Computed values

According to DFT-r2SCAN, La2Mn2O3S2 [I4/mmm] has a volume of the unit cell of 304.0 Å³ and a number of atoms in the cell of 18.

At the DFT-r2SCAN level, Ti2Si [P4/nmm] shows a volume of the unit cell (6 atoms) of 93.99 Å³.

At the DFT-r2SCAN level, Pt5Ga3 [Pbam] shows a volume of the unit cell (16 atoms) of 238.1 Å³.

At the DFT-PBEsol level, baddeleyite-type NbNO shows a volume of the unit cell of 126.5 Å³, a number of formula units Z of 4 and a volume per atom of 10.54 Å³.

According to DFT-r2SCAN, CsSnF3 [R3c] has a volume of the unit cell (hexagonal axes, 30 atoms) of 684.5 Å³.

At the r2SCAN+rVV10 level, NaCu5S3 [P6322] shows a volume of the unit cell (Z = 2) of 283.0 Å³.

At the DFT-PBEsol level, TaAsTe [Immm] shows a volume of the unit cell (12 atoms) of 245.7 Å³ and a volume per atom of 20.47 Å³.

According to PBEsol+U, PrVO3 [Pm-3m] (remark: doubtful: the cell isn't fully relaxed) has a volume of the unit cell (Z = 1) of 55.47 Å³ and a volume per atom of 11.09 Å³.

According to r2SCAN+D3(BJ), GaAl3O6 [R-3] has a volume of the unit cell (hexagonal axes, 30 atoms) of 275.2 Å³ and a volume per atom of 9.172 Å³.

According to r2SCAN+U, Mn3Cr(PO4)4 [P1] has a volume of the unit cell of 269.0 Å³ and a number of formula units Z of 1.

According to DFT-r2SCAN, A15 Nb3Ge has a volume of the unit cell of 136.3 Å³ and a number of formula units Z of 2.

According to DFT-r2SCAN, In3AsS3 [Cm] has a volume of the unit cell (Z = 2) of 393.8 Å³ and a volume per atom of 28.13 Å³.

According to DFT-r2SCAN, Heusler YAu2In [Fm-3m] has a volume of the unit cell (16 atoms) of 335.8 Å³ and a volume per atom of 20.99 Å³.

At the DFT-PBEsol level, RhAl2 [P4/mmm] shows a volume of the unit cell (Z = 1) of 49.69 Å³.

At the r2SCAN+rVV10 level, Zn3O(SO4)2 [C2/c] shows a volume of the unit cell of 668.6 Å³ and a number of formula units Z of 4.

At the r2SCANh level, SrCaHgGe [P4/nmm] shows a volume of the unit cell of 218.9 Å³ and a number of formula units Z of 2.

According to SevenNet-l3i5 (machine-learned potential), B2 IrAl [Pm-3m] has a volume of the unit cell (Z = 1) of 27.46 Å³.

According to BLYP, CSi3Ge4 [R3m] has a volume of the unit cell (hexagonal axes) of 499.5 Å³ and a number of formula units Z of 3.

According to r2SCAN+rVV10, La10OSe14 [I41/acd] has a volume of the unit cell of 5340 Å³ and a number of formula units Z of 8.

According to HISS, MgTi2Ir3 [P4/mmm] has a volume of the unit cell of 88.68 Å³ and a number of atoms in the cell of 6.

According to MACE-MPA-0 (machine-learned potential), Ca2SiO4 [P63mc] has a volume of the unit cell of 201.3 Å³ and a number of atoms in the cell of 14.

At the r2SCAN+U level, Sr2Mo2O5N [Pmmm] shows a volume of the unit cell (Z = 1) of 127.7 Å³.

At the DFT-r2SCAN level, La3MgC [C2/m] shows a volume of the unit cell of 572.6 Å³ and a number of formula units Z of 4.

According to DFT-r2SCAN, ScZrBi [P4/nmm] has a volume of the unit cell (Z = 2) of 146.7 Å³ and a volume per atom of 24.45 Å³.